Simulation summary

When Pu2VCl8 in C2/m is calculated with r2SCAN+U+rVV10, the field gradient Vzz (V) is 0.80 ×10²¹ V/m², the field gradient's asymmetry (V) is 0.21, the quadrupole coupling size (V) is 1.01 MHz and the highest NQR line (V) is 0.215 MHz.

We ran DFT (r2SCAN) on NbVP in Pnma and found that its field gradient Vzz (Nb) is -2.04 ×10²¹ V/m², its field gradient's asymmetry (Nb) is 0.70, its quadrupole coupling size (Nb) is 15.8 MHz, its highest NQR line (Nb) is 2.52 MHz, its field gradient Vzz (V) is -2.01 ×10²¹ V/m² and its field gradient's asymmetry (V) is 0.52.

We ran DFT (r2SCAN) on Ag6Zn6Bi in Immm and found that its field gradient Vzz (Bi) is 15.1 ×10²¹ V/m², its field gradient's asymmetry (Bi) is 0.27, its quadrupole coupling size (Bi) is 154 MHz and its highest NQR line (Bi) is 25.6 MHz.

We ran r2SCAN+rVV10 on Ba2Cu in C2/m and found that its field gradient Vzz (Cu) is -4.50 ×10²¹ V/m², its field gradient's asymmetry (Cu) is 0.85, its quadrupole coupling size (Cu) is 23.9 MHz and its highest NQR line (Cu) is 13.3 MHz.

When V3MnGa in C2/m is calculated with DFT (r2SCAN), the field gradient Vzz (Mn) is -1.89 ×10²¹ V/m², the field gradient's asymmetry (Mn) is 0.41, the quadrupole coupling size (Mn) is 15.1 MHz, the highest NQR line (Mn) is 4.39 MHz, the field gradient Vzz (Ga) is 4.43 ×10²¹ V/m² and the field gradient's asymmetry (Ga) is 0.54.

We ran DFT (r2SCAN) on Ti3NbC4 in Cmmm and found that its field gradient Vzz (Nb) is 0.77 ×10²¹ V/m², its field gradient's asymmetry (Nb) is 0.15, its quadrupole coupling size (Nb) is 5.94 MHz and its highest NQR line (Nb) is 0.988 MHz.

We ran DFT (r2SCAN) on NaLiGeF6 in P312 and found that its field gradient Vzz (F) is 13.1 ×10²¹ V/m² and its field gradient's asymmetry (F) is 0.20.

When BaRhSi3 in I4mm is calculated with DFT (r2SCAN), the field gradient Vzz (Ba) is 2.70 ×10²¹ V/m², the field gradient's asymmetry (Ba) is 0.00, the quadrupole coupling size (Ba) is 15.4 MHz, the highest NQR line (Ba) is 7.70 MHz, the field gradient Vzz (Rh) is -2.06 ×10²¹ V/m² and the field gradient's asymmetry (Rh) is 0.00.